DFT results

We ran r2SCAN+U on SrCo(CO3)2 in P-1 and found that its average volume per atom is 12 Å3/atom.
When monoclinic Pb$_3$Sn$_3$SeS$_5$ in No. 8 is calculated with HSE06 hybrid DFT, the lowest optical phonon frequency at Γ (imaginary shown as negative) is 41.24 cm^-1.